First-principles data

SrCaZnN₂ [I4mm]; DFT-HSE06; unit cell volume: 177.3 Å³; number of atoms in the cell: 10
Ca5STe4 [I-4m2]; DFT-r2SCAN; unit cell volume: 772.3 Å³; number of atoms in the cell: 20
otavite (CdCO3) [R-3c]; PBEsol+D3(BJ); unit cell volume (hexagonal axes, Z = 6): 338.7 Å³; volume per atom: 11.29 Å³
ordered Mg₀.₂₅Cd₀.₇₅Se₀.₅Te₀.₅ [P3m1]; DFT-PBEsol; unit cell volume (16 atoms): 489.4 Å³
TaH2 [Fm-3m]; DFT-r2SCAN; unit cell volume (12 atoms): 91.81 Å³
A15 Ta₃Sb; DFT-PBE; unit cell volume (8 atoms): 148.5 Å³
YTh₂H₆ [P6̄2m]; DFT-r2SCAN; unit cell volume: 109.6 Å³; number of atoms in the cell: 9; volume per atom: 12.18 Å³
cubic TiS2 [Fd-3m]; DFT-PBE; unit cell volume: 946.8 Å³; number of atoms in the cell: 48
Zr₃Sn [I4/mmm]; DFT-r2SCAN; unit cell volume: 180.6 Å³; number of formula units Z: 2
KRbAu₂ [Fm3̄m]; DFT-PBE; unit cell volume: 556.5 Å³; number of formula units Z: 4
LiAsSeS [Cc]; DFT-r2SCAN; unit cell volume (16 atoms): 337.3 Å³
SiI₄ (silicon tetraiodide) [Pa3̄]; MACE-MPA-0 (a learned potential that was trained on PBE), at its own relaxed structure and not DFT's; unit cell volume: 2186 Å³; number of formula units Z: 8
LaNiAs [P63/mmc]; DFT-r2SCAN; unit cell volume: 123.0 Å³; number of formula units Z: 2
Li₂ScTaTe₄ [P2/m]; DFT-PBE; unit cell volume: 194.7 Å³; number of formula units Z: 1
Rb₃Au₃Sb₂ [R3̄m]; DFT-r2SCAN; unit cell volume (hexagonal axes): 807.6 Å³; number of formula units Z: 3
WRh2Al [P4/mmm]; DFT-HSE06; unit cell volume (4 atoms): 54.85 Å³; volume per atom: 13.71 Å³
NaPt₂InO₆ [R3]; r2SCAN+rVV10; unit cell volume (hexagonal axes, 30 atoms): 353.7 Å³
Ta₆WMo [Cmmm]; EAM (force field); unit cell volume: 277.4 Å³; number of formula units Z: 2
ZnSc₂S₄ thiospinel; DFT-r2SCAN; unit cell volume: 1155 Å³; number of atoms in the cell: 56; volume per atom: 20.62 Å³
CaMnAs [P4/nmm]; DFT-PBE; unit cell volume: 119.0 Å³; number of formula units Z: 2
Co₂Cu₃ [R3̄m]; DFT-r2SCAN; unit cell volume (hexagonal axes, Z = 3): 167.3 Å³
Sr2MgNi3Ge4 [P-4m2]; DFT-r2SCAN; unit cell volume (Z = 1): 184.3 Å³; volume per atom: 18.43 Å³
Ba₃NAs [Pm3̄m]; PET-MAD-S 1.6+D3(BJ) (machine-learned potential); unit cell volume (5 atoms): 153.2 Å³; volume per atom: 30.64 Å³
ordered ZnMnS₁.₅Te₀.₅ [Pm]; DFT-r2SCAN; unit cell volume: 173.5 Å³; number of atoms in the cell: 8; volume per atom: 21.69 Å³
Zr₃Co₂Cu [P4/mmm]; MACE-MPA-0 (machine-learned potential); unit cell volume (6 atoms): 100.2 Å³
Cs20Ag8BiAu2Ta9Te40 [F222]; r2SCAN+rVV10; unit cell volume (Z = 4): 12840 Å³; volume per atom: 40.11 Å³
SiGe₂Sb₄ [P2₁/m]; DFT-r2SCAN; unit cell volume: 464.2 Å³; number of atoms in the cell: 14; volume per atom: 33.15 Å³
MgTaIr₂ [Fm3̄m]; CHGNet 0.3.0 (machine-learned potential); unit cell volume (Z = 4): 252.0 Å³
K₂SnS₃ (potassium trithiostannate) [P1̄]; DFT-r2SCAN; unit cell volume: 362.3 Å³; number of atoms in the cell: 12
defect chalcopyrite ZnGa2Te4 [I-4]; PET-MAD-S 1.6 (machine-learned potential); unit cell volume: 429.4 Å³; number of atoms in the cell: 14
2H-germanium; DFT-r2SCAN; unit cell volume: 91.33 Å³; number of atoms in the cell: 4; volume per atom: 22.83 Å³
K₃Eu(PO₄)₂ [P2₁/m]; DFT-r2SCAN; unit cell volume: 397.0 Å³; number of atoms in the cell: 28; volume per atom: 14.18 Å³